Simulation summary

CaMg₄S₅ [C2/m, #12] by DFT-r2SCAN => per-axis rms displacement of Ca atoms from equilibrium at 0 K 0.048 Å, per-axis rms displacement of Mg atoms from equilibrium at 0 K 0.060 Å, per-axis rms displacement of S atoms from equilibrium at 0 K 0.051 Å
ordered CdS₀.₂Se₀.₈ [I4̄m2, #119] by DFT-PBEsol => min. optical phonon freq. at Γ (imag. as negative) 34.36 cm^-1
LiMgVO₄ [Cmcm, #63], holes by HSE06 + SOC => maximum PF/τ at 300 K 13 ×10¹⁰ W/(m K² s), maximum PF/τ at 600 K 34 ×10¹⁰ W/(m K² s), maximum PF/τ at 900 K 49 ×10¹⁰ W/(m K² s)
NbOI₃ [C2, #5] by r2SCAN + SOC (remark: The undoped crystal's own electrons and holes change the coefficient by 10 μV/K or more up to 10¹⁹ per cm³ at 900 K, and the second set's often at heavier doping and lower temperature too. Those values hang on the gap, and on giving electrons and holes the same relaxation time. r2SCAN usually makes a gap too narrow. HSE06 gives these bands a gap of 1.42 eV) => undoped electrical conductivity over relaxation time at 600 K 0.0020 ×10¹⁸ per Ω m s, undoped electrical conductivity over relaxation time at 900 K 0.058 ×10¹⁸ per Ω m s